Computed values

| Formula | Symmetry | System | Functional | Remark | Result |
|---|---|---|---|---|---|
| RhPdSb4 | #14 | - | r2SCAN | - | field gradient Vzz (Rh) -3.45 ×10²¹ V/m²; field gradient's asymmetry (Rh) 0.43; field gradient Vzz (Pd) -0.95 ×10²¹ V/m²; field gradient's asymmetry (Pd) 0.22; quadrupole coupling size (Pd) 15.1 MHz; highest NQR line (Pd) 4.48 MHz |
| YTaN2O | #26 | (110) surface plane, 9.0 Å thick film | HSE06 | - | surface electron affinity 2.22 eV |
| Ca2GeN | Cmcm | - | r2SCAN | - | elastic constant (C55) 38.8 GPa |
| Sc4N2Se3 | #12 | - | r2SCAN | - | electron density of states mass 2.0 m_e; effective density of conduction states at 300 K 7.2e+19 per cm³; distance to the next conduction band 0.82 eV; hole mass 0.85 m_e; hole density of states mass 2.0 m_e; effective density of valence states at 300 K 7.4e+19 per cm³ |
| BiInS | C2/m | - | r2SCAN + spin-orbit coupling | The undoped crystal's own electrons and holes change the coefficient by 10 μV/K or more up to 10¹⁹ per cm³ at 600 K and up to 10¹⁹ at 900 K, and the second set's often at heavier doping and lower temperature too. Those values hang on the gap, and on giving electrons and holes the same relaxation time. r2SCAN usually makes a gap too narrow. HSE06 gives these bands a gap of 0.41 eV | undoped conductivity over relaxation time (300 K) 0.0059 ×10¹⁸ per Ω m s; undoped conductivity over relaxation time (600 K) 0.31 ×10¹⁸ per Ω m s; undoped conductivity over relaxation time (900 K) 1.4 ×10¹⁸ per Ω m s |
| Ba5P4 | #64 | hole carriers | HSE06 + spin-orbit coupling | - | Seebeck coefficient at 900 K (doping 1e+18 per cm³) 665 μV/K; Seebeck coefficient at 900 K (doping 1e+19 per cm³) 468 μV/K; Seebeck coefficient at 900 K (doping 1e+20 per cm³) 275 μV/K; Seebeck coefficient at 900 K (doping 1e+21 per cm³) 104 μV/K |
| monoclinic Ba2BiTaO6 | - | +1.5% strain applied along the [001] axis | TASK | - | median energy of the optical transitions 8.198 eV |
| NiAsO4 | I41md | at 300 K | r2SCAN+U | - | frequency below which heat is carried in 100 nm grains (50%) 153 cm-1; frequency below which heat is carried in 100 nm grains (90%) 363 cm-1 |
| Sr3Ta6Si4O26 | #189 | - | r2SCAN | - | rms displacement along one axis at 0 K (Sr) 0.050 Å; rms displacement along one axis at 0 K (Ta) 0.028 Å; rms displacement along one axis at 0 K (Si) 0.039 Å; rms displacement along one axis at 0 K (O) 0.060 Å |
| PbGe2Si2 | #160 | - | r2SCAN+rVV10 | - | density of states within about 0.2 eV of the Fermi level 0.053 states/eV per atom |
| Fr2TlScF6 | #225 | - | r2SCAN | - | bulk over shear modulus 2.54; longitudinal sound speed 3.01 km/s; transverse sound speed 1.53 km/s; mean sound speed 1.71 km/s; Debye temperature 185 K; minimum lattice thermal conductivity 0.44 W/(m K) |
| brown phase BaNd2CuO5 | - | at a temperature of 600 K | r2SCAN | - | frequency below which heat is carried in 100 nm grains (50%) 76 cm-1; frequency below which heat is carried in 100 nm grains (90%) 372 cm-1 |